Co4NbTi [F-43m] (1:1 superlattice) was studied in PBEsol+DMFT, where its γel equals 36.924 mJ/(mol K²). The (100) surface of LaPdNiSb2 [P4/nmm] (4.6 Å film) was studied in PBEsol+DMFT, where its γel equals 5.705 mJ/(mol K²). Al2CuCo [P4/mmm] was studied in PBEsol+DMFT, where its γel equals 7.088 mJ/(mol K²). Rh3Zr [Pm-3m] (keeping the TiRh3 lattice) was studied in PBEsol+DMFT, where its γel equals 7.812 mJ/(mol K²). PdHf6Sb [Pm-3] was studied in PBEsol+DMFT, where its γel equals 15.472 mJ/(mol K²). Within PBEsol+DMFT, ZnMnSi [I4/mmm] is found to have a γel of 10.023 mJ/(mol K²). Within PBEsol+DMFT, CuIn2GeO5 [P3m1] (keeping the Sc2CuGeO5 lattice) is found to have a γel of 6.147 mJ/(mol K²). ZnPdLa2As2O2 [P-4m2] (+2.4% biaxial strain parallel to (110), zero out-of-plane strain) was studied in PBEsol+DMFT, where its γel equals 10.416 mJ/(mol K²).